Simulation summary

La₃RuSn in No. 6 was studied in DFT-r2SCAN, where its plasma frequency equals 1.65 eV, its rms Fermi velocity equals 2.21 ×10⁵ m/s, its resistivity times mean free path equals 43.2 ×10⁻¹⁶ Ω m², its lowest plasma frequency equals 1.45 eV, its highest plasma frequency equals 1.76 eV and its resistivity times mean free path along best axis equals 37.9 ×10⁻¹⁶ Ω m². Pt₄AuP in No. 15 was studied in DFT-r2SCAN, where its plasma frequency equals 3.72 eV, its rms Fermi velocity equals 4.44 ×10⁵ m/s, its resistivity times mean free path equals 17.0 ×10⁻¹⁶ Ω m², its lowest plasma frequency equals 3.03 eV, its highest plasma frequency equals 4.28 eV and its resistivity times mean free path along best axis equals 12.8 ×10⁻¹⁶ Ω m². Ni₄IrPt₅ in No. 123 was studied in DFT-r2SCAN, where its plasma frequency equals 5.70 eV, its rms Fermi velocity equals 3.85 ×10⁵ m/s, its resistivity times mean free path equals 6.78 ×10⁻¹⁶ Ω m², its lowest plasma frequency equals 4.59 eV, its highest plasma frequency equals 6.19 eV and its resistivity times mean free path along best axis equals 5.79 ×10⁻¹⁶ Ω m². CaRhIr in No. 74 was studied in DFT-r2SCAN, where its plasma frequency equals 4.21 eV, its rms Fermi velocity equals 3.85 ×10⁵ m/s, its resistivity times mean free path equals 12.5 ×10⁻¹⁶ Ω m², its lowest plasma frequency equals 3.85 eV, its highest plasma frequency equals 4.74 eV and its resistivity times mean free path along best axis equals 9.81 ×10⁻¹⁶ Ω m². Within DFT-r2SCAN, GdCuIn in No. 189 is found to have a plasma frequency of 3.14 eV, a rms Fermi velocity of 4.25 ×10⁵ m/s, a resistivity times mean free path of 22.9 ×10⁻¹⁶ Ω m², a lowest plasma frequency of 2.78 eV, a highest plasma frequency of 3.76 eV and a resistivity times mean free path along best axis of 15.5 ×10⁻¹⁶ Ω m². Hf₃RuCu₂ in No. 123 was studied in DFT-r2SCAN, where its plasma frequency equals 3.23 eV, its rms Fermi velocity equals 3.39 ×10⁵ m/s, its resistivity times mean free path equals 17.4 ×10⁻¹⁶ Ω m², its lowest plasma frequency equals 1.86 eV, its highest plasma frequency equals 3.73 eV and its resistivity times mean free path along best axis equals 13.3 ×10⁻¹⁶ Ω m². Ti₃Co₂In in No. 123 was studied in DFT-r2SCAN, where its plasma frequency equals 2.36 eV, its rms Fermi velocity equals 2.53 ×10⁵ m/s, its resistivity times mean free path equals 24.2 ×10⁻¹⁶ Ω m², its lowest plasma frequency equals 1.26 eV, its highest plasma frequency equals 2.75 eV and its resistivity times mean free path along best axis equals 18.6 ×10⁻¹⁶ Ω m². Within DFT-r2SCAN, Ba2SrCa in Pmmm is found to have a plasma frequency of 2.15 eV, a rms Fermi velocity of 3.83 ×10⁵ m/s, a resistivity times mean free path of 43.2 ×10⁻¹⁶ Ω m², a lowest plasma frequency of 1.99 eV, a highest plasma frequency of 2.44 eV and a resistivity times mean free path along best axis of 32.7 ×10⁻¹⁶ Ω m². Within DFT-r2SCAN, Hf₄O in No. 43 is found to have a plasma frequency of 3.04 eV, a rms Fermi velocity of 4.00 ×10⁵ m/s, a resistivity times mean free path of 21.7 ×10⁻¹⁶ Ω m², a lowest plasma frequency of 2.43 eV, a highest plasma frequency of 3.74 eV and a resistivity times mean free path along best axis of 14.3 ×10⁻¹⁶ Ω m². TiPt4Zn2Ga in P4/mmm was studied in DFT-r2SCAN, where its plasma frequency equals 5.23 eV, its rms Fermi velocity equals 6.98 ×10⁵ m/s, its resistivity times mean free path equals 12.9 ×10⁻¹⁶ Ω m², its lowest plasma frequency equals 1.34 eV, its highest plasma frequency equals 6.33 eV and its resistivity times mean free path along best axis equals 8.78 ×10⁻¹⁶ Ω m². Within DFT-r2SCAN, Au4Zn2Ga in Cmcm is found to have a plasma frequency of 7.43 eV, a rms Fermi velocity of 11.5 ×10⁵ m/s, a resistivity times mean free path of 10.6 ×10⁻¹⁶ Ω m², a lowest plasma frequency of 5.94 eV, a highest plasma frequency of 8.12 eV and a resistivity times mean free path along best axis of 9.17 ×10⁻¹⁶ Ω m². TaMo₆ in No. 148 was studied in DFT-r2SCAN, where its plasma frequency equals 7.23 eV, its rms Fermi velocity equals 8.13 ×10⁵ m/s, its resistivity times mean free path equals 8.08 ×10⁻¹⁶ Ω m², its lowest plasma frequency equals 7.13 eV, its highest plasma frequency equals 7.42 eV and its resistivity times mean free path along best axis equals 7.41 ×10⁻¹⁶ Ω m².